DFT results

When Y4CoRh3 (space group P4/mmm) is calculated with DFT-r2SCAN, the width of the energy range where the principal components of Re ε differ in sign is 0.00 eV and the ⟨ε2^inter⟩ (800–2500 nm) is 34. We ran DFT-r2SCAN on the (01-111) Sc6As5Se surface (space group R3m) (remark: on the first side of (0 1 −1 11), with the saddle 0.64 eV below the gas) and found that its dissociative adsorption barrier of gas-phase NH3 (r2SCAN) is 0.00 eV.